Computed values

According to r²SCAN, LaNiAl3 (I4mm) has a colour CIELAB (L*) of 77, a colour CIELAB (a*) of 3, a colour CIELAB (b*) of -1 and a colour CIELAB (C*) of 3.